Computed values

rhombohedral Bi3CeK3S8 [#166] by r²SCAN+rVV10 => field gradient Vzz (Bi) -4.29 ×10²¹ V/m², field gradient's asymmetry (Bi) 0.75, quadrupole coupling size (Bi) 43.7 MHz, highest NQR line (Bi) 6.95 MHz
trigonal Cr$_{4}$TiTe$_{8}$ [P-3m1] by r²SCAN+rVV10 => field gradient Vzz (Ti) -2.53 ×10²¹ V/m², field gradient's asymmetry (Ti) 0.00, quadrupole coupling size (Ti) 15.1 MHz, highest NQR line (Ti) 3.24 MHz
LaGe3 [P63/mmc] by r2SCAN => volume 22.0 Å³ per atom
tetragonal Mn$_{2}$Ga$_{3}$ [P4/m], (121) surface plane by r2SCAN => adsorption energy of H by r2SCAN -0.10 eV, adsorption energy of N by r2SCAN 0.17 eV, adsorption energy of H less that of N by r2SCAN -0.27 eV
Zn2GaPN4 [I-4], Li on Zn's site by the study of a defect (r²SCAN, against HSE06's band edges, with one trapped carrier's self-interaction removed) => defect's formation energy in mid-gap, under the growth that favours it 0.81 eV
Ba2CuF6 [Cmce] by r2SCAN => elastic constant (C44) 35.7 GPa, elastic constant (C55) 18.5 GPa, elastic constant (C66) 29.4 GPa
CaNiSi [P21/c] by r2SCAN => shear modulus 33.1 GPa, Young's modulus 83.8 GPa, Poisson ratio 0.26, density 3.79 g/cm³, hydrostatic bulk modulus 57.5 GPa, universal anisotropy index 0.89
orthorhombic V$_{6}$Ge$_{5}$ [Ibam] by r2SCAN => shear modulus 95.6 GPa, Young's modulus 228 GPa, Poisson ratio 0.19, density 7.05 g/cm³, hydrostatic bulk modulus 123 GPa, universal anisotropy index 0.13